DFT results

Task: estimate the LDA result for rhombohedral CrF₆Sr (R-3m) (remark: another spin order may be lower).
Answer: net magnetic moment 2.0 μB per formula unit

Task: estimate the r²SCAN result for LuScNi2 (Pmmn).
Answer: total spin moment 0.00 μB/formula unit

Q: What does r²SCAN give for tetragonal Mn₂Si₂Th (I4/mmm)?
A: The total magnetic moment per formula unit is 0.00 μB.

Q: What does PBE give for Ni2MnGa (Fm-3m)?
A: The magnetic moment per formula unit is 4.10 μB.

Task: estimate the PBEsol result for tetragonal Fe₃Pt₄Ru (I4/mmm) (remark: not the ground state).
Answer: total magnetic moment 10.46 μB per formula unit

Task: estimate the r²SCAN result for TaCo2Ir (I4/mmm).
Answer: magnetic moment 0.83 μB/formula unit

Q: What does r²SCAN give for orthorhombic GaNaZn (Cmcm)?
A: The magnetic moment is 0.00 μB per formula unit.

Task: estimate the r²SCAN+U result for rhombohedral BiFeNaO₆Ta (R3).
Answer: total magnetic moment 0.00 μB per formula unit

Q: What does PBEsol give for tetragonal Mn₃Mo₅ (P4/mmm) (remark: another spin order may be lower)?
A: The total magnetic moment per formula unit is 2.99 μB.

Task: estimate the r²SCAN+U result for tetragonal F₁₁Mn₂Rb₇ (I4/mmm).
Answer: net magnetic moment 0.00 μB/formula unit

Task: estimate the r²SCAN+U result for triclinic CoF₅Fe (P-1).
Answer: magnetic moment 0.00 μB per formula unit

Q: What does r²SCAN give for SrCoPd (P21/m) (remark: the magnetic order is undecided)?
A: The total spin moment is 1.8 μB per formula unit.

Task: estimate the r²SCAN+U result for monoclinic C₂O₆PuRb (C2/c).
Answer: magnetic moment per formula unit 0.00 μB

Task: estimate the PBEsol result for Heusler InPd₂Zr.
Answer: magnetic moment 0.00 μB/formula unit

Task: estimate the r²SCAN result for KAuO2 (Pmmm).
Answer: net moment 0.00 μB/formula unit

Task: estimate the HSE06 result for orthorhombic Al₂BeN₄Si (Pmn2₁).
Answer: total spin moment 0.00 μB/formula unit

Task: estimate the HSE06 result for triclinic Cl₃CoIMn (P1) (remark: not the ground state).
Answer: total magnetic moment per formula unit 8.00 μB

Task: estimate the SCAN result for cubic OU (Fm-3m) (remark: in its own antiferromagnetic order).
Answer: net magnetic moment per formula unit 0.00 μB

Q: What does HSE06 give for trigonal Au₃GdO₆ (P-3) (remark: the magnetic order is undecided)?
A: The total spin moment is 7.0 μB per formula unit.

Q: What does r²SCAN+rVV10 give for CrZr2AsSe4 (P3m1) (remark: the magnetic order is undecided)?
A: The magnetic moment is 2.89 μB per formula unit.

Task: estimate the r²SCAN result for monoclinic As₄CoPd (P2₁/c).
Answer: net moment per formula unit 0.00 μB

Q: What does HSE12 give for rhombohedral S₂SmTl (R-3m) (remark: other calculations of this phase find no net moment)?
A: The net magnetic moment is 5.05 μB/formula unit.

Task: estimate the PBEsol result for rhombohedral CoFe (R-3m) (remark: doubtful).
Answer: total magnetic moment 4.12 μB per formula unit

Q: What does r²SCAN give for TlCrSe2 (P63/mmc) (remark: the magnetic order is undecided)?
A: The total magnetic moment is 3.01 μB per formula unit.